formula  symmetry  case  functional  remark  result
monoclinic In₃SnSe₆  P2₁/m  -  HSE  -  computed band gap 0.0 eV
cubic beryllium peroxide (BeO₂)  Pa-3  (001) in-plane biaxial strain of +2%, no out-of-plane cell relaxation  B1WC  -  computed band gap 5.9 eV
cubic Na3SbSe4  I-43m  -  r2SCAN+rVV10  -  formation energy -0.9 eV/atom
tetragonal SrCu₂O₂  I4₁/amd  uniaxially strained by -1% along [001]  r²SCAN  -  lowest optical phonon at the zone centre (negative if imaginary) 56.58 cm⁻¹; mean electronic relative permittivity 5.571; long-wavelength refractive index (mean over directions) 2.360; birefringence (extraordinary less ordinary index) -0.060
tetragonal Ba₃Tb₂O₅Cl₂  I4/mmm  (001) surface, top layer Cl, then Ba, from the bulk band edges  HSE  4f levels left out  surface ionization energy 6.5 eV
rhombohedral CdAl₄As₄Se  R3m  -  r²SCAN  -  mean electron effective mass 0.37 m_e
hexagonal PtCd₂In  P6₃/mmc  (11-21) surface  RPBE  -  surface energy 0.6 J/m2
monoclinic Ag₄Au₃  C2/m  -  r²SCAN  -  electrons per atom (filled shells, Ag 4d) 9.9; band centre from the Fermi level (filled shells, Ag 4d) -4.60 eV; electrons per atom (filled shells, Au 5d) 9.8; band centre from the Fermi level (filled shells, Au 5d) -4.24 eV
triclinic C₂₈H₁₆Br₄N₄  P-1  -  r2SCAN+rVV10  -  formation energy 0.1 eV/atom
Pd₄Se(001) on top of CaGeN₂(110)  -  -  r2SCAN+rVV10  -  shortest distance across 2.12 Å; interface dipole 1.14 eV
NH4Eu(SO4)2  P21/c  -  HSE  -  computed least direct gap 2.84 eV
Zr2TiNi2  Immm  -  r²SCAN  -  mean Bader charge (Zr) 1.25 e; mean Bader charge (Ti) 0.78 e; mean Bader charge (Ni) -1.64 e
monoclinic La₂SSe₂  C2/m  -  AM05  -  computed smallest direct gap 1.827 eV
Ti3AsN2  P63/mmc  -  r²SCAN  -  reflectance (450 nm) 61 %; reflectance (550 nm) 62 %; reflectance (633 nm) 68 %; reflectance (650 nm) 69 %
Ca2CoAl4Ge2  I4/mmm  -  r²SCAN  -  shear modulus 53.8 GPa; Young's modulus 130 GPa; Poisson ratio 0.21; density 3.85 g/cm³; hydrostatic bulk modulus 74.3 GPa; universal anisotropy index 0.12
Sr2Pd3Ga4Al  P-4m2  -  r²SCAN  -  unscreened plasma energy of free electrons 4.77 eV; least unscreened plasma energy over polarisations 3.09 eV; lowest plasmon 12.59 eV; plasmonic quality −ε1/ε2 at 633 nm 1.1; sunlight absorbed by an opaque piece 30 %; daylight through a 10 nm film 38 %